DFT results

CsAlSiO4 (C2/m)
functional: r²SCAN+rVV10
unit cell volume: 449.7 Å³
number of formula units Z: 4

Nb₇YZn₂ (P4/mmm, #123)
functional: DFT (r2SCAN)
unit cell volume (10 atoms): 184.1 Å³
volume per atom: 18.41 Å³

Ba₂CuNPt (P4/mmm, #123)
functional: vdW-DF-cx
unit cell volume: 122.5 Å³
number of formula units Z: 1

Ge₃O₈Si (R3̄, #148)
functional: DFT (PBEsol)
unit cell volume (hexagonal axes): 301.0 Å³
number of formula units Z: 3